Computed values

monoclinic PtRh$_2$Y in C2/m, Pt-site Co (site 1 of 2), 1 out of 9
functional: HSE03
D(E) averaged from about 0.4 eV below to about 0.4 eV above E$_F$: 0.525 states/eV per atom
spin polarisation near the Fermi level: -1.70 %
total spin magnetic moment of the cell: 1.548 μB
largest local magnetic moment (spin contribution): 2.178 μB

rhombohedral PtK$_4$P$_2$ in R$\bar{3}$m, K-site Ba (6-fold site), 1 out of 16
functional: DFT-r2SCAN
remark: doubtful: a missing or small moment may come from starting with too little spin, or none
D(E) averaged from about 0.4 eV below to about 0.4 eV above E$_F$: 0.655 states/eV per atom